Calculated properties

When La12YAl3N6 (P4/mmm) is calculated with r²SCAN, the volume of the conventional unit cell is 533.5 Å³ and the number of formula units Z is 1.